Computed values

At the DFT-HSE06 level, Hf2WSi2 (P4/mbm) shows a unit cell volume of 165.2 Å³ and a number of formula units Z of 2.

According to DFT-r2SCAN, Pb2Pt3O8 (R-3m) has a cell volume V (hexagonal axes) of 577.6 Å³ and a number of formula units Z of 3.

According to DFT-PBE, fcc Pt has a unit cell volume of 62.41 Å³, a number of atoms in the cell of 4 and a volume per atom of 15.60 Å³.

At the TPSS level, cubic perovskite CaZrO3 shows a volume of the conventional unit cell of 70.35 Å³ and a number of formula units Z of 1.

At the DFT-r2SCAN level, Fe2Co2B (Pm) shows a volume of the unit cell (Z = 16) of 801.6 Å³ and a volume per atom of 10.02 Å³.

According to DFT-PBEsol, CaAuBi (P63mc) has a unit-cell volume of 152.8 Å³, a number of formula units Z of 2 and a volume per atom of 25.47 Å³.

At the DFT-r2SCAN level, Mg4Au4Al3Ga (P-43m) shows a unit cell volume (12 atoms) of 237.4 Å³.

According to DFT-PBEsol, Ta4VCr5 (P4/mmm) has a unit cell volume of 139.1 Å³ and a number of atoms in the cell of 10.